Computed values

Q: What does r2SCAN+rVV10 give for glassy Si$_{0.62}$B$_{0.38}$O$_{0.525}$N$_{0.857}$ (remark: a learned potential made the glass)?
A: The average B Born effective charge Z* is 2.04 e, the average N Born effective charge Z* is -2.13 e, the average O Born effective charge Z* is -1.84 e and the average Si Born effective charge Z* is 3.26 e.

Q: What does r2SCAN+rVV10 give for glassy Hf$_{0.46}$Al$_{0.44}$La$_{0.05}$Si$_{0.05}$O$_{1.627}$N$_{0.086}$ (remark: a learned potential made the glass)?
A: The average Al Born effective charge Z* is 2.90 e, the average Hf Born effective charge Z* is 4.72 e, the average La Born effective charge Z* is 4.20 e, the average N Born effective charge Z* is -2.53 e, the average O Born effective charge Z* is -2.21 e and the average Si Born effective charge Z* is 3.25 e.

Q: What does r2SCAN+rVV10 give for amorphous Ta84Si16 oxide (remark: a learned potential made the glass)?
A: The average O Born effective charge Z* is -2.36 e, the average Si Born effective charge Z* is 4.03 e and the average Ta Born effective charge Z* is 6.01 e.

Task: estimate the r2SCAN+rVV10 result for glassy 58.9SiO$_{2}$·22.1TiO$_{2}$·13.7CaO·5.3B$_{2}$O$_{3}$ (remark: a learned potential made the glass).
Answer: average B Born effective charge Z* 2.28 e, average Ca Born effective charge Z* 2.41 e, average O Born effective charge Z* -1.80 e, average Si Born effective charge Z* 3.38 e and average Ti Born effective charge Z* 4.04 e

Q: What does r2SCAN+rVV10 give for glassy (TiO$_{2}$)$_{0.64}$(SiO$_{2}$)$_{0.36}$ (remark: a learned potential made the glass)?
A: The average O Born effective charge Z* is -2.21 e, the average Si Born effective charge Z* is 3.93 e and the average Ti Born effective charge Z* is 4.72 e.

Q: What does r2SCAN+rVV10 give for glassy (SnO$_{2}$)$_{0.66}$(ZnO)$_{0.34}$ (remark: a learned potential made the glass)?
A: The average O Born effective charge Z* is -2.07 e, the average Sn Born effective charge Z* is 4.06 e and the average Zn Born effective charge Z* is 2.23 e.

Task: estimate the r2SCAN+rVV10 result for glassy La$_{0.39}$Hf$_{0.33}$Zr$_{0.28}$O$_{0.847}$N$_{0.639}$ (remark: a learned potential made the glass).
Answer: average Hf Born effective charge Z* 4.52 e, average La Born effective charge Z* 4.20 e, average N Born effective charge Z* -3.34 e, average O Born effective charge Z* -2.73 e and average Zr Born effective charge Z* 4.74 e

Q: What does r2SCAN+rVV10 give for glassy Al$_{0.54}$B$_{0.26}$Si$_{0.2}$O$_{0.64}$N$_{0.64}$ (remark: a learned potential made the glass)?
A: The average Al Born effective charge Z* is 2.77 e, the average B Born effective charge Z* is 2.00 e, the average N Born effective charge Z* is -2.21 e, the average O Born effective charge Z* is -1.93 e and the average Si Born effective charge Z* is 3.18 e.

Q: What does r2SCAN+rVV10 give for glassy Al$_{0.8}$Hf$_{0.2}$O$_{0.64}$N$_{0.64}$ (remark: a learned potential made the glass)?
A: The average Al Born effective charge Z* is 2.73 e, the average Hf Born effective charge Z* is 4.40 e, the average N Born effective charge Z* is -2.56 e and the average O Born effective charge Z* is -2.20 e.

Task: estimate the r2SCAN+rVV10 result for glassy 57.1HfO$_{2}$·25.4SiO$_{2}$·5.8La$_{2}$O$_{3}$·11.6TiO$_{2}$ (remark: a learned potential made the glass).
Answer: average Hf Born effective charge Z* 4.83 e, average La Born effective charge Z* 4.23 e, average O Born effective charge Z* -2.27 e, average Si Born effective charge Z* 3.56 e and average Ti Born effective charge Z* 4.43 e

Q: What does r2SCAN+rVV10 give for glassy Si$_{0.6}$Al$_{0.25}$B$_{0.15}$O$_{0.863}$N$_{0.625}$ (remark: a learned potential made the glass)?
A: The average Al Born effective charge Z* is 2.77 e, the average B Born effective charge Z* is 2.10 e, the average N Born effective charge Z* is -2.15 e, the average O Born effective charge Z* is -1.84 e and the average Si Born effective charge Z* is 3.19 e.

Task: estimate the r2SCAN+rVV10 result for glassy 30.7Nb$_{2}$O$_{5}$·61.4TiO$_{2}$·7.8SiO$_{2}$ (remark: a learned potential made the glass).
Answer: average Nb Born effective charge Z* 6.48 e, average O Born effective charge Z* -2.58 e, average Si Born effective charge Z* 4.24 e and average Ti Born effective charge Z* 5.20 e

Q: What does r2SCAN+rVV10 give for amorphous As30Ge24Te26Se20 (remark: a learned potential made the glass)?
A: The average As Born effective charge Z* is 0.31 e, the average Ge Born effective charge Z* is 2.11 e, the average Se Born effective charge Z* is -1.70 e and the average Te Born effective charge Z* is -0.98 e.

Q: What does r2SCAN+rVV10 give for glassy Si$_{0.79}$Sr$_{0.16}$Mg$_{0.05}$O$_{0.648}$N$_{0.761}$ (remark: a learned potential made the glass)?
A: The average Mg Born effective charge Z* is 2.03 e, the average N Born effective charge Z* is -2.24 e, the average O Born effective charge Z* is -1.91 e, the average Si Born effective charge Z* is 3.10 e and the average Sr Born effective charge Z* is 2.49 e.

Q: What does r2SCAN+rVV10 give for glassy Al$_{0.54}$Hf$_{0.46}$O$_{0.794}$N$_{0.624}$ (remark: a learned potential made the glass)?
A: The average Al Born effective charge Z* is 2.85 e, the average Hf Born effective charge Z* is 4.55 e, the average N Born effective charge Z* is -2.85 e and the average O Born effective charge Z* is -2.35 e.

Q: What does r2SCAN+rVV10 give for glassy 44.4ZrO$_{2}$·32.1HfO$_{2}$·14.2Nb$_{2}$O$_{5}$·9.3Y$_{2}$O$_{3}$ (remark: a learned potential made the glass)?
A: The average Hf Born effective charge Z* is 5.06 e, the average Nb Born effective charge Z* is 5.78 e, the average O Born effective charge Z* is -2.54 e, the average Y Born effective charge Z* is 4.11 e and the average Zr Born effective charge Z* is 5.28 e.

Q: What does r2SCAN+rVV10 give for glassy 57SiO$_{2}$·43MgO (remark: a learned potential made the glass)?
A: The average Mg Born effective charge Z* is 2.02 e, the average O Born effective charge Z* is -1.68 e and the average Si Born effective charge Z* is 3.11 e.

Q: What does r2SCAN+rVV10 give for glassy 66Al$_{2}$O$_{3}$·22.6Ta$_{2}$O$_{5}$·11.3TiO$_{2}$ (remark: a learned potential made the glass)?
A: The average Al Born effective charge Z* is 3.00 e, the average O Born effective charge Z* is -2.05 e, the average Ta Born effective charge Z* is 5.30 e and the average Ti Born effective charge Z* is 4.16 e.

Q: What does r2SCAN+rVV10 give for glassy (SiO$_{2}$)$_{0.74}$(TeO$_{2}$)$_{0.26}$ (remark: a learned potential made the glass)?
A: The average O Born effective charge Z* is -1.78 e, the average Si Born effective charge Z* is 3.45 e and the average Te Born effective charge Z* is 3.83 e.

Task: estimate the r2SCAN+rVV10 result for glassy 66.7SiO$_{2}$·20K$_{2}$O·10P$_{2}$O$_{5}$·3.3Na$_{2}$O (remark: a learned potential made the glass).
Answer: average K Born effective charge Z* 1.17 e, average Na Born effective charge Z* 1.06 e, average O Born effective charge Z* -1.55 e, average P Born effective charge Z* 3.16 e and average Si Born effective charge Z* 3.03 e

Task: estimate the r2SCAN+rVV10 result for amorphous Ge58Si42 oxide (remark: a learned potential made the glass).
Answer: average Ge Born effective charge Z* 3.22 e, average O Born effective charge Z* -1.62 e and average Si Born effective charge Z* 3.28 e

Task: estimate the r2SCAN+rVV10 result for amorphous Sn63In37 oxide (remark: a learned potential made the glass).
Answer: average In Born effective charge Z* 3.38 e, average O Born effective charge Z* -2.11 e and average Sn Born effective charge Z* 4.07 e

Task: estimate the r2SCAN+rVV10 result for amorphous Zr53Ta40Lu7 oxide (remark: a learned potential made the glass).
Answer: average Lu Born effective charge Z* 3.91 e, average O Born effective charge Z* -2.52 e, average Ta Born effective charge Z* 5.94 e and average Zr Born effective charge Z* 5.29 e

Q: What does r2SCAN+rVV10 give for glassy SiO$_{1.106}$N$_{0.596}$ (remark: a learned potential made the glass)?
A: The average N Born effective charge Z* is -2.09 e, the average O Born effective charge Z* is -1.78 e and the average Si Born effective charge Z* is 3.22 e.

Q: What does r2SCAN+rVV10 give for glassy 30.7Al$_{2}$O$_{3}$·26.1HfO$_{2}$·24.8ZrO$_{2}$·18.3SiO$_{2}$ (remark: a learned potential made the glass)?
A: The average Al Born effective charge Z* is 2.93 e, the average Hf Born effective charge Z* is 4.71 e, the average O Born effective charge Z* is -2.09 e, the average Si Born effective charge Z* is 3.35 e and the average Zr Born effective charge Z* is 4.79 e.

Task: estimate the r2SCAN+rVV10 result for glassy 53.8In$_{2}$O$_{3}$·46.2MgO (remark: a learned potential made the glass).
Answer: average In Born effective charge Z* 3.18 e, average Mg Born effective charge Z* 2.06 e and average O Born effective charge Z* -2.10 e

Task: estimate the r2SCAN+rVV10 result for amorphous Zn32Al31In28Sn9 oxide (remark: a learned potential made the glass).
Answer: average Al Born effective charge Z* 2.76 e, average In Born effective charge Z* 3.18 e, average O Born effective charge Z* -1.99 e, average Sn Born effective charge Z* 3.84 e and average Zn Born effective charge Z* 2.09 e

Task: estimate the r2SCAN+rVV10 result for glassy 39.1Al$_{2}$O$_{3}$·37.7HfO$_{2}$·17.4SiO$_{2}$·5.8Y$_{2}$O$_{3}$ (remark: a learned potential made the glass).
Answer: average Al Born effective charge Z* 2.90 e, average Hf Born effective charge Z* 4.62 e, average O Born effective charge Z* -2.05 e, average Si Born effective charge Z* 3.33 e and average Y Born effective charge Z* 3.77 e

Task: estimate the r2SCAN+rVV10 result for glassy 34BaO·8ZrO$_{2}$·58TeO$_{2}$ (remark: a learned potential made the glass).
Answer: average Ba Born effective charge Z* 2.81 e, average O Born effective charge Z* -2.01 e, average Te Born effective charge Z* 3.39 e and average Zr Born effective charge Z* 4.89 e